Computed values

compound & symmetry & system & method & remark & result & measured \\
\hline
Ag3Ga3S3Te2Se & P31m & - & r²SCAN & - & density of states within about 0.4 eV of the Fermi level 0.461 states/eV per atom & - \\
Co3 Ir1 Ni4 & C2/m & neutral Ni vacancy defect (VNi) (next to 5 Co, 1 Ir and 6 Ni), 32-atom supercell & GGA-PBEsol & - & density of states within about 0.4 eV of the Fermi level 1.258 states/eV per atom; spin polarisation near the Fermi level -50.03 %; net spin moment of the cell 30.73 μB; largest spin moment on one atom 1.788 μB & - \\
Co1 Nb3 & Pm-3n & Rh substituting for Co (RhCo), 1 in every 8 substituted & GGA-PBEsol & - & density of states within about 0.4 eV of the Fermi level 1.034 states/eV per atom & - \\
C2 Se1 Sn1 Ti4 & P-6m2 & neutral Se antisite on the Ti site (SeTi) (site 1 of 2), 32-atom supercell & HISS & - & density of states within about 0.4 eV of the Fermi level 0.356 states/eV per atom & - \\
A15 V$_3$Pt & Pm-3n & - & GAM & - & density of states within about 0.4 eV of the Fermi level 1.327 states/eV per atom & - \\
Ta2Nb4C3 & Cm & W substituting for Nb (site 4 of 4), 1 in 12 & HSE06 & - & density of states within about 0.4 eV of the Fermi level 0.248 states/eV per atom & - \\
Fe1 Rh2 Te4 & P-1 & - & LDA & - & density of states within about 0.4 eV of the Fermi level 0.678 states/eV per atom; largest spin moment on one atom 1.565 μB & - \\
Mo1 Nb2 Se10 Ta2 & R3m & neutral Ta vacancy defect (VTa) (site 2 of 2), 45-atom supercell & rVV10 & - & density of states within about 0.4 eV of the Fermi level 0.591 states/eV per atom & - \\
ordered Sn$_{0.375}$Ge$_{0.625}$ & Pmm2 & - & LDA & - & density of states within about 0.4 eV of the Fermi level 0.086 states/eV per atom & - \\
Ag4 Al3 Sr2 Zn1 & P-4m2 & neutral Sr vacancy defect (VSr), 40-atom supercell & mBEEF & - & density of states within about 0.4 eV of the Fermi level 0.517 states/eV per atom & - \\
L12 CrPt3 & Pm-3m & - & r²SCAN & - & density of states within about 0.4 eV of the Fermi level 1.057 states/eV per atom; spin polarisation near the Fermi level 50.98 %; largest spin moment on one atom 3.151 μB & ordered moment 2.22 μB (for Cr, 300 K, ordered alloy) \\
S6 Sn3 Te2 Ti1 & P3m1 & Cl substituting for S (ClS) (site 3 of 6), 1 in every 24 substituted & OFR2 & doubtful & density of states within about 0.4 eV of the Fermi level 0.352 states/eV per atom & - \\
Au1 Ni1 Sb10 Sn8 & Cmmm & - & HSE03 & - & density of states within about 0.4 eV of the Fermi level 0.478 states/eV per atom & - \\
N6 Nb5 V1 & P-62m & - & r²SCAN & - & density of states within about 0.4 eV of the Fermi level 0.223 states/eV per atom & - \\
C1 Co2 Cr1 Ga1 & P4/mmm & neutral Ga antisite on the Co site (GaCo), 30-atom supercell & r²SCAN & - & density of states within about 0.4 eV of the Fermi level 0.520 states/eV per atom; spin polarisation near the Fermi level -30.20 %; net spin moment of the cell 18.86 μB; largest spin moment on one atom 1.675 μB & - \\
As1 Ge1 La4 S2 & P2/m & neutral As vacancy defect (VAs), 32-atom supercell & HSE06 & - & density of states within about 0.4 eV of the Fermi level 0.295 states/eV per atom & - \\
C1 Si3 & P-6m2 & P substituting for C (PC), 1 in every 8 substituted & LDA & - & density of states within about 0.4 eV of the Fermi level 0.166 states/eV per atom & - \\
Ga1 Pd14 V1 & P4/mmm & neutral vanadium antisite on the Pd site (site 5 of 5), 32-atom supercell & HSE06 & - & density of states within about 0.4 eV of the Fermi level 0.590 states/eV per atom & - \\
In3NAsSb & Imm2 & C substituting for N, 1 in 5 & vdW-DF2 & - & density of states within about 0.4 eV of the Fermi level 0.248 states/eV per atom & - \\
Co6 Ga1 Ta1 & P4/mmm & - & GGA-PBEsol & - & density of states within about 0.4 eV of the Fermi level 1.294 states/eV per atom; largest spin moment on one atom 1.418 μB; magnetocrystalline anisotropy (positive for an easy axis) 0.006 meV/atom; magnetocrystalline anisotropy per volume (positive for an easy axis) 0.092 MJ/m³; orbital moment of the most magnetic element 0.057 μB & - \\
Fe15 Mn1 & Pm-3m & - & OFR2 & - & density of states within about 0.4 eV of the Fermi level 0.856 states/eV per atom; spin polarisation near the Fermi level 36.35 %; largest spin moment on one atom 2.457 μB & - \\
Pd2Ag7 & P-31m & In substituting for Ag (next to 10 Ag and 2 Pd), 1 in 21 & SG4 & doubtful & density of states within about 0.4 eV of the Fermi level 0.394 states/eV per atom & - \\
Ag6 Cu1 Pd5 Sn4 & Fmm2 & - & r²SCAN & - & density of states within about 0.4 eV of the Fermi level 0.348 states/eV per atom; energy of mixing from Cu3Ag3Sn2 and Ag3Pd3Sn2 in the Pmm2 structure -13.44 meV/atom & - \\
ordered ScZrSi$_{1.5}$Ge$_{0.5}$As$_2$ & Fmm2 & - & LDA & - & density of states within about 0.4 eV of the Fermi level 0.531 states/eV per atom & - \\
L12 TiCo$_3$ & - & As substituting for Co (AsCo), 1 in every 24 substituted & GGA-PBEsol & doubtful & density of states within about 0.4 eV of the Fermi level 1.241 states/eV per atom; spin polarisation near the Fermi level -10.09 %; net spin moment of the cell 3.321 μB; largest spin moment on one atom 0.317 μB & - \\
Ag2 Au1 Cu3 Zn8 & Pm & - & GGA-PBEsol & - & density of states within about 0.4 eV of the Fermi level 0.236 states/eV per atom & - \\
Ag1 Cu19 & P-1 & neutral Cu vacancy defect (VCu) (site 9 of 10), 40-atom supercell & SOGGA11 & - & density of states within about 0.4 eV of the Fermi level 0.306 states/eV per atom & - \\
LaNiO3 & R-3c & - & r²SCAN & - & density of states within about 0.4 eV of the Fermi level 0.117 states/eV per atom; spin polarisation near the Fermi level 90.69 %; largest spin moment on one atom 1.008 μB & - \\
ThIrSi3 & I4mm & neutral Si-on-Ir antisite, under -2% of biaxial strain in the (001) plane (on the ordered crystal's own axes), 25-atom cell & r²SCAN & - & density of states within about 0.4 eV of the Fermi level 0.429 states/eV per atom & - \\
Ag2 Au1 & I4$_1$/amd & neutral Ag vacancy defect (VAg) (next to 8 Ag and 4 Au), 24-atom supercell & HSE06 & - & density of states within about 0.4 eV of the Fermi level 0.261 states/eV per atom & - \\
ScZrSe3 & P-6c2 & - & AM05 & - & density of states within about 0.4 eV of the Fermi level 0.322 states/eV per atom & - \\
NbVCo2 & P4/mmm & Ni substituting for Co, 1 in 16 & r²SCAN & doubtful: it relaxed to a cell whose proportions differ from the given one's by over 8% & density of states within about 0.4 eV of the Fermi level 0.703 states/eV per atom; spin polarisation near the Fermi level 44.24 %; net spin moment of the cell 28.91 μB; largest spin moment on one atom 1.637 μB & - \\